DFT results

DFT-PBEsol run on ZrGe3Si2N8 [Pm] finished: unit-cell volume = 174.1 Å³, number of formula units Z = 1
DFT-PBE run on CuCrVO7 [Cc, No. 9] finished: unit-cell volume (40 atoms) = 641.2 Å³
SevenNet-l3i5 (machine-learned potential) run on Sc5ZrAu4 [P4/mmm, No. 123] finished: unit-cell volume (10 atoms) = 207.6 Å³, volume per atom = 20.76 Å³
SevenNet-0+D3(BJ) (machine-learned potential) run on CClN [I4mm, No. 107] finished: unit-cell volume = 143.2 Å³, number of formula units Z = 2
DFT-PBE run on PdRu [P4/mmm, No. 123] finished: unit-cell volume (2 atoms) = 28.95 Å³
DFT-r2SCAN run on Y2Zr3Ta2C6 [R-3m, No. 166] finished: unit-cell volume (hexagonal axes) = 555.4 Å³, number of formula units Z = 3
WC run on SnSi2O6 [C2] finished: unit-cell volume (Z = 2) = 240.3 Å³
DFT-r2SCAN run on ordered Hg0.25Zn0.75S0.25Se0.75 [Cm, No. 8] finished: unit-cell volume (16 atoms) = 374.7 Å³
optB88-vdW run on CdO (cadmium monoxide) [Fm-3m, No. 225] finished: unit-cell volume (8 atoms) = 107.7 Å³
DFT (LDA) run on CuScSe2 [P4/mmm, No. 123] finished: unit-cell volume (Z = 1) = 72.88 Å³, volume per atom = 18.22 Å³
DFT-r2SCAN run on ScMg2Pd9 [P4/mmm, No. 123] finished: unit-cell volume = 184.4 Å³, number of atoms in the cell = 12, volume per atom = 15.37 Å³
DFT-r2SCAN run on KAcPH [P4/nmm] finished: unit-cell volume = 186.0 Å³, number of atoms in the cell = 8
r2SCAN+U run on K2NiO3 [Cmcm] finished: unit-cell volume (24 atoms) = 423.6 Å³, volume per atom = 17.65 Å³
r2SCAN-L run on alpha-VIr [Cmmm] finished: unit-cell volume (Z = 4) = 110.2 Å³
DFT-r2SCAN run on CaIn2As2 [R-3m, No. 166] finished: unit-cell volume (hexagonal axes, Z = 3) = 403.2 Å³, volume per atom = 26.88 Å³
r2SCAN+U run on Co16GeO3(CO3)15 [R32, No. 155] finished: unit-cell volume (hexagonal axes, Z = 3) = 2280 Å³